Simulation summary

We ran r2SCAN on monoclinic Y₅Ru₂O₁₂ (space group C2/m) (T = 600 K) and found that its lattice contribution to the thermal conductivity is 5.2 W/m-K, its isotope-pure lattice thermal conductivity (LTC) is 5.2 W/m-K, its lattice thermal conductivity at a crystallite size of 100 nm is 3.8 W/m-K, its lattice contribution to the thermal diffusivity is 1.8 mm²/s, its constant-volume volumetric heat capacity ρc_v is 2.95 MJ/(m³ K) and its heat-capacity-weighted anharmonic phonon linewidth as a percentage of frequency is 3.0.
When triclinic Ba₃Al₄O₉ (space group P1̄) (T = 600 K) is calculated with r2SCAN, the a-axis lattice thermal conductivity is 1.3 W/m-K, the b-axis lattice thermal conductivity is 1.7 W/m-K and the κ_lat (c axis) is 1.8 W/m-K.
When monoclinic lithium hexahydroxostannate (space group P2₁/c) (T = 300 K) is calculated with r2SCAN, the lattice contribution to the thermal conductivity is 4.7 W/m-K, the isotope-pure lattice thermal conductivity (LTC) is 4.7 W/m-K, the lattice thermal conductivity at a crystallite size of 100 nm is 3.5 W/m-K and the constant-volume volumetric heat capacity ρc_v is 2.69 MJ/(m³ K).
We ran r²SCAN+rVV10 on Ga2SnTe (space group I-42d) (at 600 K) and found that its a-axis lattice thermal conductivity is 4.3 W/m-K, its b-axis lattice thermal conductivity is 4.3 W/m-K and its κ_lat (c axis) is 3.8 W/m-K.
When Sr3ScIrO6 (space group R-3c) (at 600 K) is calculated with r2SCAN, the a-axis lattice thermal conductivity is 2.5 W/m-K, the b-axis lattice thermal conductivity is 2.5 W/m-K and the κ_lat (c axis) is 4.6 W/m-K.
When hexagonal Ga₄TeSe₃ (space group P6₃mc) (T = 600 K) is calculated with r²SCAN+rVV10, the lattice contribution to the thermal conductivity is 5.5 W/m-K, the isotope-pure lattice thermal conductivity (LTC) is 5.6 W/m-K, the lattice thermal conductivity at a crystallite size of 100 nm is 3.6 W/m-K, the lattice contribution to the thermal diffusivity is 3.5 mm²/s, the constant-volume volumetric heat capacity ρc_v is 1.57 MJ/(m³ K) and the heat-capacity-weighted anharmonic phonon linewidth as a percentage of frequency is 1.9.
We ran r2SCAN on SrPdF4 (space group I4/mcm) (at 300 K) and found that its a-axis lattice thermal conductivity is 4.9 W/m-K, its b-axis lattice thermal conductivity is 4.9 W/m-K and its κ_lat (c axis) is 6.4 W/m-K.
We ran r2SCAN on orthorhombic CuSi₂P₃ (space group Imm2) (T = 300 K) and found that its a-axis lattice thermal conductivity is 37 W/m-K, its b-axis lattice thermal conductivity is 27 W/m-K and its κ_lat (c axis) is 24 W/m-K.
When tetragonal Tl₂MnSnTe₄ (space group I4̄2m) (T = 300 K) is calculated with r²SCAN+rVV10, the a-axis lattice thermal conductivity is 0.28 W/m-K, the b-axis lattice thermal conductivity is 0.28 W/m-K and the κ_lat (c axis) is 0.66 W/m-K.
When orthorhombic RbAuO₂ (space group Cmcm) (T = 300 K) is calculated with r2SCAN, the a-axis lattice thermal conductivity is 0.94 W/m-K, the b-axis lattice thermal conductivity is 1.7 W/m-K and the κ_lat (c axis) is 11 W/m-K.
We ran r²SCAN+rVV10 on monoclinic BiGaTe (space group Pm) (T = 600 K) and found that its a-axis lattice thermal conductivity is 0.94 W/m-K, its b-axis lattice thermal conductivity is 2.3 W/m-K and its κ_lat (c axis) is 0.42 W/m-K.
When orthorhombic Mg₂AsN₃ (space group Cmc2₁) (T = 300 K) is calculated with r2SCAN, the a-axis lattice thermal conductivity is 40 W/m-K, the b-axis lattice thermal conductivity is 41 W/m-K and the κ_lat (c axis) is 49 W/m-K.
When sodalite-type Li₄Be₃(PO₄)₃Br (T = 600 K) is calculated with r2SCAN, the lattice contribution to the thermal conductivity is 4.9 W/m-K, the isotope-pure lattice thermal conductivity (LTC) is 4.9 W/m-K, the lattice thermal conductivity at a crystallite size of 100 nm is 3.4 W/m-K, the lattice contribution to the thermal diffusivity is 1.6 mm²/s, the constant-volume volumetric heat capacity ρc_v is 3.08 MJ/(m³ K) and the heat-capacity-weighted anharmonic phonon linewidth as a percentage of frequency is 2.7.
When monoclinic Sc₂Ti₂O₇ (space group C2/m) (T = 300 K) is calculated with r2SCAN, the lattice contribution to the thermal conductivity is 6.9 W/m-K, the isotope-pure lattice thermal conductivity (LTC) is 6.9 W/m-K, the lattice thermal conductivity at a crystallite size of 100 nm is 4.7 W/m-K, the lattice contribution to the thermal diffusivity is 2.9 mm²/s, the constant-volume volumetric heat capacity ρc_v is 2.35 MJ/(m³ K) and the heat-capacity-weighted anharmonic phonon linewidth as a percentage of frequency is 2.9.
We ran r2SCAN on orthorhombic RuAsP (space group Pmn2₁) (T = 600 K) and found that its lattice contribution to the thermal conductivity is 15 W/m-K, its isotope-pure lattice thermal conductivity (LTC) is 16 W/m-K, its lattice thermal conductivity at a crystallite size of 100 nm is 10 W/m-K, its lattice contribution to the thermal diffusivity is 6.1 mm²/s, its constant-volume volumetric heat capacity ρc_v is 2.55 MJ/(m³ K) and its heat-capacity-weighted anharmonic phonon linewidth as a percentage of frequency is 0.83.
When monoclinic Ba₂ZnSbN (space group P2₁/m) (T = 300 K) is calculated with r²SCAN+rVV10, the lattice contribution to the thermal conductivity is 2.3 W/m-K, the isotope-pure lattice thermal conductivity (LTC) is 2.3 W/m-K, the lattice thermal conductivity at a crystallite size of 100 nm is 1.7 W/m-K, the lattice contribution to the thermal diffusivity is 1.7 mm²/s, the constant-volume volumetric heat capacity ρc_v is 1.37 MJ/(m³ K) and the heat-capacity-weighted anharmonic phonon linewidth as a percentage of frequency is 2.4.
When half-Heusler TiPtGe (space group F4̄3m) (T = 300 K) is calculated with r2SCAN, the lattice contribution to the thermal conductivity is 27 W/m-K, the isotope-pure lattice thermal conductivity (LTC) is 28 W/m-K, the lattice thermal conductivity at a crystallite size of 100 nm is 12 W/m-K, the lattice contribution to the thermal diffusivity is 12 mm²/s, the constant-volume volumetric heat capacity ρc_v is 2.19 MJ/(m³ K) and the heat-capacity-weighted anharmonic phonon linewidth as a percentage of frequency is 0.40.
We ran r²SCAN+rVV10 on tetragonal CuGa₅Te₈ (space group P4̄2m) (T = 600 K) and found that its a-axis lattice thermal conductivity is 2.4 W/m-K, its b-axis lattice thermal conductivity is 2.4 W/m-K and its κ_lat (c axis) is 1.9 W/m-K.
When tetragonal CrZrSbO₆ (space group P4₂nm) (T = 600 K) is calculated with r²SCAN+U, the a-axis lattice thermal conductivity is 7.5 W/m-K, the b-axis lattice thermal conductivity is 7.5 W/m-K and the κ_lat (c axis) is 8.1 W/m-K.
We ran r²SCAN+rVV10 on triclinic ZnIn₂Se₃S (space group P1) (T = 300 K) and found that its lattice contribution to the thermal conductivity is 5.3 W/m-K, its isotope-pure lattice thermal conductivity (LTC) is 5.4 W/m-K, its lattice thermal conductivity at a crystallite size of 100 nm is 2.9 W/m-K, its lattice contribution to the thermal diffusivity is 3.6 mm²/s, its constant-volume volumetric heat capacity ρc_v is 1.50 MJ/(m³ K) and its heat-capacity-weighted anharmonic phonon linewidth as a percentage of frequency is 1.2.
When rhombohedral Sr₆BiAl(BO₃)₆ (space group R3̄) (T = 300 K) is calculated with r2SCAN, the a-axis lattice thermal conductivity is 1.5 W/m-K, the b-axis lattice thermal conductivity is 1.5 W/m-K and the κ_lat (c axis) is 1.8 W/m-K.
We ran r2SCAN on CaGa2S4 (space group Fddd) (at 600 K) and found that its lattice contribution to the thermal conductivity is 1.2 W/m-K, its isotope-pure lattice thermal conductivity (LTC) is 1.2 W/m-K, its lattice thermal conductivity at a crystallite size of 100 nm is 1.0 W/m-K, its lattice contribution to the thermal diffusivity is 0.68 mm²/s, its constant-volume volumetric heat capacity ρc_v is 1.82 MJ/(m³ K) and its heat-capacity-weighted anharmonic phonon linewidth as a percentage of frequency is 4.7.
We ran r2SCAN on orthorhombic LaSb₃O₉ (space group Cmcm) (T = 600 K) and found that its a-axis lattice thermal conductivity is 4.4 W/m-K, its b-axis lattice thermal conductivity is 3.6 W/m-K and its κ_lat (c axis) is 2.8 W/m-K.
We ran r²SCAN+rVV10 on KBiS2 (space group R-3m) (at 300 K) and found that its a-axis lattice thermal conductivity is 2.4 W/m-K, its b-axis lattice thermal conductivity is 2.4 W/m-K and its κ_lat (c axis) is 1.5 W/m-K.
When monoclinic FeAu₃O₆ (space group C2/m) (T = 300 K) is calculated with r²SCAN+U, the a-axis lattice thermal conductivity is 18 W/m-K, the b-axis lattice thermal conductivity is 20 W/m-K and the κ_lat (c axis) is 14 W/m-K.
We ran r²SCAN+U on orthorhombic Ni₂NbBO₆ (space group Pnma) (T = 600 K) and found that its a-axis lattice thermal conductivity is 4.6 W/m-K, its b-axis lattice thermal conductivity is 4.4 W/m-K and its κ_lat (c axis) is 5.0 W/m-K.
We ran r2SCAN on NZP-type BaZr₄(PO₄)₆ (T = 300 K) and found that its lattice contribution to the thermal conductivity is 1.1 W/m-K, its isotope-pure lattice thermal conductivity (LTC) is 1.1 W/m-K, its lattice thermal conductivity at a crystallite size of 100 nm is 1.1 W/m-K, its lattice contribution to the thermal diffusivity is 0.62 mm²/s and its constant-volume volumetric heat capacity ρc_v is 1.83 MJ/(m³ K).
We ran r²SCAN+U on tetragonal Sr₃Mn₂O₆ (space group I4/mmm) (T = 300 K) and found that its a-axis lattice thermal conductivity is 6.6 W/m-K, its b-axis lattice thermal conductivity is 6.6 W/m-K and its κ_lat (c axis) is 4.2 W/m-K.
We ran r²SCAN+rVV10 on monoclinic Nb₂Te₃ (space group C2/m) (T = 300 K) (remark: metallic, and in good metals electrons carry most of the heat; the lattice part leaves out scattering by electrons, so may be too high) and found that its a-axis lattice thermal conductivity is 1.8 W/m-K, its b-axis lattice thermal conductivity is 3.3 W/m-K and its κ_lat (c axis) is 2.9 W/m-K.
When trigonal SrPtIrO₆ (space group P312) (T = 600 K) is calculated with r2SCAN, the a-axis lattice thermal conductivity is 5.1 W/m-K, the b-axis lattice thermal conductivity is 5.1 W/m-K and the κ_lat (c axis) is 1.7 W/m-K.
We ran r2SCAN on rhombohedral Cs₂LiAl₃F₁₂ (space group R3̄m) (T = 300 K) and found that its a-axis lattice thermal conductivity is 2.4 W/m-K, its b-axis lattice thermal conductivity is 2.4 W/m-K and its κ_lat (c axis) is 0.94 W/m-K.
When monoclinic K₃Ca₂UO₆ (space group C2/m) (T = 600 K) is calculated with r²SCAN+U, the a-axis lattice thermal conductivity is 2.5 W/m-K, the b-axis lattice thermal conductivity is 2.3 W/m-K and the κ_lat (c axis) is 2.0 W/m-K.